DFT results

With DFT (r2SCAN), we obtain for Ni₃SnSe₄ (space group C2) a formation energy per atom of -0.26 eV atom⁻¹.
With DFT (r2SCAN), we obtain for Ca₃Mg₂Zn₂ (space group C2/m) a 44 component of the elastic stiffness tensor in Voigt notation of 27.3 GPa, a 55 component of the elastic stiffness tensor in Voigt notation of 14.0 GPa, a 66 component of the elastic stiffness tensor in Voigt notation of 24.0 GPa, a 15 component of the elastic stiffness tensor in Voigt notation of 3.3 GPa, a 25 component of the elastic stiffness tensor in Voigt notation of -2.8 GPa and a 35 component of the elastic stiffness tensor in Voigt notation of 0.2 GPa.
Calculations on SnGeSi₄ (space group P3m1) with PET-OMAD-S (machine-learned potential) yield an elastic stiffness constant C44 of 32.75 GPa, a ν (Hill average) of 0.273, a hardness (Vickers, empirical estimate) of 5.840 GPa, an isotropic aggregate VP of 5.770 km/s, an isotropic aggregate VS of 3.223 km/s and a Debye temperature (elastic) of 378.0 K.
With DFT (r2SCAN), we obtain for Ni₂Ir (space group C2/m) a Bader partial charge averaged over Ni sites of 0.18 e and a Bader partial charge averaged over Ir sites of -0.36 e.
With r2SCAN with spin–orbit coupling, we obtain for free holes in BiAl₂Se₄ (space group P4/nnc) a maximum power factor divided by relaxation time at 300 K of 13 ×10¹⁰ W/(m K² s), a maximum power factor divided by relaxation time at 600 K of 17 ×10¹⁰ W/(m K² s) and a maximum power factor divided by relaxation time at 900 K of 18 ×10¹⁰ W/(m K² s).
With DFT (r2SCAN), we obtain for Fe₇Pb (space group I4/mmm) a magnetization M of 2.33 μ_B/atom.
With DFT (r2SCAN), we obtain for Cu₆Zn₈Al (space group R3̄) a free-carrier plasma frequency of 7.02 eV, a Fermi velocity vF (rms) of 9.04 ×10⁵ m/s, a ρ0 × λ of 9.86 ×10⁻¹⁶ Ω m², a minimum plasma frequency of 6.76 eV, a maximum plasma frequency of 7.15 eV and a resistivity–mean free path product along the best axis of 9.74 ×10⁻¹⁶ Ω m².
With DFT (r2SCAN), we obtain for Ag₂Nb₂S₅ (space group Pnma) a formation energy per atom of -0.85 eV atom⁻¹.
With DFT (r2SCAN), we obtain for Ca₃TeO₆ (space group R3̄) (temperature: 300 K) a frequency at which the normalised accumulated lattice thermal conductivity reaches 50% of 66 cm⁻¹ and a frequency at which the normalised accumulated lattice thermal conductivity reaches 90% of 139 cm⁻¹.
Calculations on TiMo₅ (space group Cmmm) with DFT-PBEsol (remark: without LO-TO splitting) yield a top zone-centre optical mode of 288 cm⁻¹.
Calculations on Sc₂ZnIn₅ (space group Amm2) with DFT (r2SCAN) yield a 11 component of the elastic stiffness tensor in Voigt notation of 99.1 GPa, a 12 component of the elastic stiffness tensor in Voigt notation of 52.5 GPa, a 13 component of the elastic stiffness tensor in Voigt notation of 52.4 GPa, a 22 component of the elastic stiffness tensor in Voigt notation of 96.2 GPa, a 23 component of the elastic stiffness tensor in Voigt notation of 53.6 GPa and a 33 component of the elastic stiffness tensor in Voigt notation of 102 GPa.
With r2SCAN+rVV10 with HSE06 band edges, we obtain for fcc Cu(100) deposited on monoclinic ScNbO₄(010) (remark: this method failed a lab check: a barrier's change between two metals on one substrate) a φBn of 0.929 eV and a φBp of 4.21 eV.
With MACE-MPA-0 (machine-learned potential), we obtain for Ta₄Mo₃ (space group C2/m) (ε_biax = +0.5% in the (001) plane) an E_strain of 1.027 meV/atom and an average in-plane normal stress (+ tensile, − compressive) of 1.920 GPa.
Calculations on LaPd2Ge2 (space group P4/nmm) with DFT (r2SCAN) yield a formation energy per atom of -0.88 eV atom⁻¹.
With r2SCAN+rVV10, we obtain for orthorhombic LaRh(001) deposited on hexagonal AlN(101̄0) a shortest interatomic distance across the interface of 2.14 Å and an interfacial dipole shift of -1.17 eV.
With DFT (r2SCAN), we obtain for HgIn2F2 (space group I4/mmm) an Im ε_inter at ħω = 0.5 eV of 0.01, an Im ε_inter at ħω = 0.75 eV of 0.00, an Im ε_inter at ħω = 1 eV of 0.00, an Im ε_inter at ħω = 1.25 eV of 0.12, an Im ε_inter at ħω = 1.5 eV of 0.32 and an Im ε_inter at ħω = 2 eV of 12.
With r2SCAN+rVV10, we obtain for ordered Mg₀.₄Cd₀.₆Se (space group Cmc2₁) a magnetization M of 0.00 μ_B/atom.
With r2SCAN+U, we obtain for Tl₂CaNiF₆ (space group Fm3̄m) an AFM–PM transition temperature TN of 0.98 K, a mean-field ordering temperature of 1.3 K, a TCW of -1.3 K and a spin wave (SW) bandwidth WSW of 0.35 meV.
With DFT (r2SCAN), we obtain for Sr₂TaIr₄Ge₃ (space group P4̄m2) a principal EFG component Vzz at the Sr site of 0.56 ×10²¹ V/m², an asymmetry parameter η of the Sr EFG tensor of 0.69, an absolute value of eQV_zz/h at the strontium nucleus of 4.16 MHz, a position of the highest-frequency peak in the strontium NQR spectrum of 0.665 MHz and an asymmetry parameter η of the Ta EFG tensor of 0.00.
In experiments on K2Si2O5 (Cc), the formation enthalpy is -2508.7 kJ/mol (monoclinic, 298 K). Calculations on K₂Si₂O₅ (space group Cc) with revTPSS yield a formation energy per atom of -2.55 eV atom⁻¹.
With r2SCAN+rVV10, we obtain for Sr₂ZrSe₄ (space group Pbam) a hole effective mass along the b axis of 0.47 mₑ, a mh* (∥ c) of 0.59 mₑ and a mh* (∥ a) of 1.3 mₑ.
With DFT (r2SCAN), we obtain for InAl₂P₂Sb (space group I4̄m2) a hole effective mass (harmonic mean over directions) of 0.243 mₑ.
Calculations on free holes in lüneburgite (Mg₃[BPO₄(OH)₃]₂·6H₂O) with r2SCAN with spin–orbit coupling (remark: The holes are so heavy that they may hop rather than move in bands, which the calculation assumes) yield a thermopower S with 1e+18 carriers/cm³ at 600 K of 803 μV/K, a thermopower S with 1e+19 carriers/cm³ at 600 K of 605 μV/K, a thermopower S with 1e+20 carriers/cm³ at 600 K of 406 μV/K and a thermopower S with 1e+21 carriers/cm³ at 600 K of 208 μV/K.
Calculations on C15 YRh₂(100) deposited on tetragonal CaMoO₄(001) with r2SCAN+rVV10 with HSE06 band edges (remark: this method failed a lab check: a barrier's change between two metals on one substrate) yield a φBn of 0.674 eV and a φBp of 4.15 eV.